{"formula": "AgAlP2S6", "sg": "Fdd2", "xc": "r2SCAN meta-GGA", "B/G": 2.03, "P-wave velocity V_P [km s⁻¹]": 3.98, "shear wave velocity [km s⁻¹]": 2.17, "Debye sound velocity v_D [km s⁻¹]": 2.42, "Debye temperature [K]": 256, "κ_ph,min [W/m·K]": 0.58}
{"formula": "C14H13NO2", "sg": "P-1", "xc": "r2SCAN+rVV10", "B/G": 2.54, "P-wave velocity V_P [km s⁻¹]": 3.53, "shear wave velocity [km s⁻¹]": 1.79, "Debye sound velocity v_D [km s⁻¹]": 2.01, "Debye temperature [K]": 285, "κ_ph,min [W/m·K]": 0.90}
{"formula": "β-OsP4", "sg": "P-1", "xc": "r2SCAN meta-GGA", "B/G": 1.38, "P-wave velocity V_P [km s⁻¹]": 7.16, "shear wave velocity [km s⁻¹]": 4.35, "Debye sound velocity v_D [km s⁻¹]": 4.81, "Debye temperature [K]": 572, "κ_ph,min [W/m·K]": 1.4}
{"formula": "C15H14O2", "sg": "P-1", "xc": "r2SCAN+rVV10", "B/G": 2.07, "P-wave velocity V_P [km s⁻¹]": 3.74, "shear wave velocity [km s⁻¹]": 2.03, "Debye sound velocity v_D [km s⁻¹]": 2.27, "Debye temperature [K]": 326, "κ_ph,min [W/m·K]": 1.0}
{"formula": "Ca2Cu2HfS5", "sg": "C2/m", "xc": "r2SCAN meta-GGA", "B/G": 1.98, "P-wave velocity V_P [km s⁻¹]": 4.80, "shear wave velocity [km s⁻¹]": 2.64, "Debye sound velocity v_D [km s⁻¹]": 2.94, "Debye temperature [K]": 327, "κ_ph,min [W/m·K]": 0.78}
{"formula": "HoAuGe", "sg": "P63mc", "xc": "r2SCAN meta-GGA", "remark": "metallic, and in good metals electrons carry most of the heat", "B/G": 2.06, "P-wave velocity V_P [km s⁻¹]": 3.84, "shear wave velocity [km s⁻¹]": 2.09, "Debye sound velocity v_D [km s⁻¹]": 2.33, "Debye temperature [K]": 253, "κ_ph,min [W/m·K]": 0.60}
{"formula": "Zr5Al3N", "sg": "P63/mcm", "xc": "r2SCAN meta-GGA", "remark": "metallic, and in good metals electrons carry most of the heat", "B/G": 1.57, "P-wave velocity V_P [km s⁻¹]": 6.34, "shear wave velocity [km s⁻¹]": 3.72, "Debye sound velocity v_D [km s⁻¹]": 4.12, "Debye temperature [K]": 465, "κ_ph,min [W/m·K]": 1.1}
{"formula": "Y2AgBi4", "sg": "P-4m2", "xc": "r2SCAN+rVV10", "remark": "metallic, and in good metals electrons carry most of the heat", "B/G": 2.48, "P-wave velocity V_P [km s⁻¹]": 3.23, "shear wave velocity [km s⁻¹]": 1.66, "Debye sound velocity v_D [km s⁻¹]": 1.85, "Debye temperature [K]": 181, "κ_ph,min [W/m·K]": 0.39}
{"formula": "cubic KCaF3", "xc": "r2SCAN meta-GGA", "B/G": 1.95, "P-wave velocity V_P [km s⁻¹]": 5.93, "shear wave velocity [km s⁻¹]": 3.27, "Debye sound velocity v_D [km s⁻¹]": 3.64, "Debye temperature [K]": 420, "κ_ph,min [W/m·K]": 1.0}
{"formula": "La7IrPt4", "sg": "Cm", "xc": "r2SCAN meta-GGA", "remark": "metallic, and in good metals electrons carry most of the heat", "B/G": 3.57, "P-wave velocity V_P [km s⁻¹]": 2.95, "shear wave velocity [km s⁻¹]": 1.33, "Debye sound velocity v_D [km s⁻¹]": 1.50, "Debye temperature [K]": 145, "κ_ph,min [W/m·K]": 0.33}
{"formula": "Ca2Rh2In", "sg": "P4/mbm", "xc": "r2SCAN meta-GGA", "remark": "metallic, and in good metals electrons carry most of the heat", "B/G": 2.23, "P-wave velocity V_P [km s⁻¹]": 4.51, "shear wave velocity [km s⁻¹]": 2.39, "Debye sound velocity v_D [km s⁻¹]": 2.67, "Debye temperature [K]": 286, "κ_ph,min [W/m·K]": 0.67}
{"formula": "La2Ni9In", "sg": "Cmmm", "xc": "r2SCAN meta-GGA", "remark": "metallic, and in good metals electrons carry most of the heat", "B/G": 2.41, "P-wave velocity V_P [km s⁻¹]": 4.96, "shear wave velocity [km s⁻¹]": 2.56, "Debye sound velocity v_D [km s⁻¹]": 2.87, "Debye temperature [K]": 347, "κ_ph,min [W/m·K]": 0.93}